Computed values

We ran DFT (r2SCAN) on VGe in P213 and found that its conventional cell volume (Z = 4) is 113.5 Å³.

When C11H17NO3 in P1 is calculated with r²SCAN+rVV10, the cell volume is 265.6 Å³, the number of atoms in the cell is 32 and the volume per atom is 8.300 Å³.

When Cs4Br3Cl in Im-3m is calculated with PET-OMat-S (machine-learned potential), the unit cell volume is 659.2 Å³ and the number of formula units Z is 2.

When MgMoO in P4/nmm is calculated with DFT (r2SCAN), the cell volume V (Z = 16) is 559.2 Å³.

When MgGeBi2 in I-42d is calculated with vdW-DF, the cell volume is 607.6 Å³, the number of atoms in the cell is 16 and the volume per atom is 37.97 Å³.

We ran MACE-MPA-0 (machine-learned potential) on HfNiGe in P4/nmm and found that its unit cell volume (Z = 2) is 94.75 Å³.

We ran DFT (r2SCAN) on Rb2InBr5 in P4/mmm and found that its cell volume is 314.3 Å³ and its number of atoms in the cell is 8.

We ran CHGNet 0.3.0 (machine-learned potential) on Ti6SeO5 in P-62m and found that its unit-cell volume (12 atoms) is 132.7 Å³.

When TaRh3Zn2 in P4/mmm is calculated with DFT (r2SCAN), the unit cell volume is 85.91 Å³, the number of atoms in the cell is 6 and the volume per atom is 14.32 Å³.

We ran PET-OMat-S (machine-learned potential) on Zr4RhFe in I422 and found that its unit cell volume is 233.4 Å³ and its number of formula units Z is 2.

When AgIr(SO4)2 in C2/m is calculated with DFT (r2SCAN), the unit cell volume (Z = 2) is 301.4 Å³.

We ran DFT (r2SCAN) on Ca2Sc3RuSn2 in P4/mmm and found that its unit cell volume is 408.3 Å³ and its number of formula units Z is 2.